Computed values

Ru4BaSi4 [No. 86]
functional: r2SCAN meta-GGA
ΔHf: -0.60 eV atom⁻¹

Na2SO3 [P-3]
functional: r2SCAN meta-GGA
ΔHf: -1.81 eV atom⁻¹
expt.: formation enthalpy -1090 kJ/mol (trigonal, 298 K)

PbZn15O16 [Cm]
functional: B3LYP
ΔHf: -1.60 eV atom⁻¹

Sn4Ag3Sr2Ge [No. 115]
functional: r2SCAN meta-GGA
ΔHf: -0.33 eV atom⁻¹